DFT results

Within HSE06, Ru₄Cu₃PrO₁₂ (Im-3) (remark: 4f levels left out) is found to have a computed electronic band gap of 0.00 eV.
P-type conduction in K₂MgC₂O₆ (R-3m) was studied in HSE06 + SOC, where its thermopower at room temperature for a doping level of 1e+18 cm⁻³ equals 625 μV K⁻¹, its thermopower at room temperature for a doping level of 1e+19 cm⁻³ equals 427 μV K⁻¹, its thermopower at room temperature for a doping level of 1e+20 cm⁻³ equals 234 μV K⁻¹ and its thermopower at room temperature for a doping level of 1e+21 cm⁻³ equals 65 μV K⁻¹.
Within r²SCAN, Al₃Mg₉La (C2/m) is found to have a La 5d electron count per atom (filled states) of 3.0, a barycentre of the filled part of the La 5d band referenced to the Fermi energy of -1.58 eV, a La 4f electron count per atom (filled states) of 0.1, a barycentre of the filled part of the La 4f band referenced to the Fermi energy of -1.02 eV, an Al 3p electron count per atom (filled states) of 3.3 and a barycentre of the filled part of the Al 3p band referenced to the Fermi energy of -2.82 eV.
In the lab, unstrained Y2O3 (Ia-3) shows a band gap of 5.6 eV (approximate value). Within sX-LDA, A-type Y₂O₃ (sheared by +1.8% between the [0001] and [11-20] axes) is found to have a computed Eg^dir of 5.686 eV.
NiSrGe₃ (I4mm) was studied in r²SCAN, where its superconducting gap parameter Δ equals 0.060 meV, its λL equals 49 nm, its SC coherence length (ξ) equals 1700 nm, its electronic specific heat coefficient γ including electron-phonon enhancement equals 5.7 mJ/(K² mol of formula units), its spin-summed density of states at the Fermi energy equals 0.34 per eV per atom and its intraband plasma frequency Ωp equals 4.8 eV.
Within r2SCAN+U, Ti₃Fe₃CsF₂₂ (P1) (remark: the magnetic order is undecided) is found to have a max. atomic moment of 4.07 Bohr magnetons, a μ0M of 0.12 T and an energy gain of the FM state over the most stable alternative spin configuration of -48 meV per magnetic atom.
Within r2SCAN+U+rVV10, WOCl₃ (P4₂/mnm) is found to have a TN of 10 K, a mean-field estimate of the ordering temperature of 36 K, a ΘCW of 31 K, a magnon band width of 35 meV, a spin-wave velocity along the fastest direction of 1.3 km/s and a slowest spin-wave velocity vsw of 0.86 km/s.
Within r²SCAN, ordered Ba₀.₅Sr₀.₅CdF₄ (I-4) is found to have an energy separation between the two highest valence bands of 0.00 eV.
Within r²SCAN, PtHfO₄ (I4₁md) is found to have a wavenumber of the lowest-lying optical phonon at the Brillouin zone centre (negative if imaginary) of 87.24 cm-1.
TiV3Ga2C2 (P3m1) was studied in r²SCAN, where its density equals 6.21 g cm⁻³, its energy relative to competing phases equals 2 meV/atom, its atomization energy per atom equals 5.60 eV/atom and its D(EF) equals 0.44 per eV per atom.
ordered Ca₃In₀.₅Ga₀.₅O (Fm-3m) (under 2 GPa) was studied in PBEsol (remark: without LO-TO splitting), where its maximum zone-center phonon frequency (no LO-TO splitting) equals 349 cm-1.
Within PBEsol, KPN₂ (Fd-3m) is found to have a ν (Hill average) of 0.251, a longitudinal wave velocity of the polycrystalline aggregate of 9.987 km/s, a polycrystalline shear wave velocity of 5.761 km/s and a θD from the mean sound velocity of 812.8 K.
ZnLi₂Cl₄ (Fd-3m) was studied in r²SCAN, where its E_above_hull equals 0.0 meV/atom, its atomization energy per atom equals 3.18 eV/atom and its density equals 2.67 g cm⁻³.
Within r²SCAN, RhCa₂SrBa (P4/mmm) is found to have an Im ε_inter at ħω = 3 eV of 5.9 and an Im ε_inter at ħω = 5 eV of 2.0.
I vacancy in HfI4 (C2/c) (site 8f at 0.05 0.37 0.12) was studied in r2SCAN+rVV10 with HSE06 band edges, where its number of unpaired electrons in the +1 charge state equals 0.00 and its number of unpaired electrons in the 0 charge state equals 1.
SnCuAuMg (F-43m) was studied in BEEF-vdW, where its density of electronic states g(E) within roughly 0.2 eV on either side of the Fermi level equals 0.319 states/eV per atom and its average electron speed at the Fermi level equals 9.452 10⁵ m/s.
Pt₃Mo (Pm-3m) ((001) in-plane biaxial strain of +1.5%, no out-of-plane cell relaxation) was studied in PBEsol, where its net spin moment equals 0.46 μB/atom.
Within r2SCAN+U, K2AgCoF6 (Immm) is found to have a formation energy per atom of -2.37 eV/atom.
Within r²SCAN, Ba3Ru(CN)3 (P63/m) is found to have an orbital-resolved DOS at EF for Ba 5d (eV⁻¹ per Ba atom) of 0.30, an orbital-resolved DOS at EF for Ru 4d (eV⁻¹ per Ru atom) of 0.022, an orbital-resolved DOS at EF for C 2p (eV⁻¹ per C atom) of 0.14 and an orbital-resolved DOS at EF for N 2p (eV⁻¹ per N atom) of 0.15.
Cd3ZnS4 (I-42m) was studied in r²SCAN, where its bulk modulus B equals 65 GPa.
Within r²SCAN, In₂Rh₃Mn (P-3m1) is found to have an unscreened Drude ħω_p of 4.35 eV, a smallest principal Drude plasma energy ħω_p of 3.87 eV, a lowest plasmon energy of 12.86 eV, an absorptance averaged over the solar spectrum in the opaque limit of 46 %, a visible light transmittance of a 10 nm film of 27 % and a spectral width of the hyperbolic regime of 0.00 eV.
A (001)-oriented surface of Ag₅Mg₄Na (P4/mmm) was studied in r²SCAN, where its work function Φ equals 2.11 eV.
Within r²SCAN, Pt₃Zr₃Ge₂C (I-4m2) is found to have a me* of 0.16 m_0.
Within r²SCAN, CuZn₃Ir₄V₄ (I4mm) is found to have a formation energy per atom of -0.43 eV/atom.